Computed values

formula & symmetry & method & result \\
\hline
YCo4Si2 & P42/mnm & r2SCAN & Curie temperature 655 K; mean field temperature 1030 K; Curie Weiss temperature 1030 K; magnon bandwidth 707 meV \\
YCo$_{4}$Sn$_{4}$Ge$_{2}$ & I$\bar{4}$2m, no. 121 & r2SCAN & Curie temperature 60 K; mean field temperature 79 K; Curie Weiss temperature 79 K; magnon bandwidth 153 meV \\
Tl$_{2}$VCl$_{6}$ & I4/mmm, no. 139 & r2SCAN+U+rVV10 & Curie temperature 2.4 K; mean field temperature 4.8 K; Curie Weiss temperature 4.8 K; magnon bandwidth 8.9 meV; spin wave stiffness 7.3 meV Å²; exchange stiffness 0.01 pJ/m \\
InCrTaO6 & P42nm & r2SCAN+U & Curie temperature 20 K; mean field temperature 27 K; Curie Weiss temperature 27 K; magnon bandwidth 12 meV; spin wave stiffness 30 meV Å²; exchange stiffness 0.23 pJ/m \\
Ti$_{3}$Ta$_{2}$Co$_{2}$ & C2/m, no. 12 & r2SCAN & Curie temperature 92 K; mean field temperature 137 K; Curie Weiss temperature 137 K; magnon bandwidth 204 meV \\
PtVSe4 & Cm & r2SCAN+rVV10 & Curie temperature 100 K; mean field temperature 258 K; Curie Weiss temperature 258 K; magnon bandwidth 259 meV; spin wave stiffness 210 meV Å²; exchange stiffness 0.65 pJ/m \\
Pd$_{5}$Pt$_{3}$ & I$\bar{4}$m2, no. 119 & r2SCAN & Curie temperature 198 K; mean field temperature 255 K; Curie Weiss temperature 254 K; magnon bandwidth 627 meV \\
Ni(O$_{2}$)F & C222$_{1}$, no. 20 & r2SCAN & Curie temperature 334 K; mean field temperature 458 K; Curie Weiss temperature 458 K; magnon bandwidth 465 meV \\
BiSnMoO$_{6}$ & P4$_{2}$nm, no. 102 & r2SCAN+U & Curie temperature 21 K; mean field temperature 29 K; Curie Weiss temperature 29 K; magnon bandwidth 33 meV; spin wave stiffness 71 meV Å²; exchange stiffness 0.24 pJ/m \\
MnVF$_{6}$ & P$\bar{1}$, no. 2 & r2SCAN+U & Curie temperature 61 K; mean field temperature 89 K; Curie Weiss temperature 27 K; magnon bandwidth 60 meV; spin wave stiffness 33 meV Å²; exchange stiffness 0.74 pJ/m \\
TiVSn$_{4}$ & I4/mcm, no. 140 & r2SCAN & Curie temperature 990 K; mean field temperature 1190 K; Curie Weiss temperature 1190 K; magnon bandwidth 494 meV \\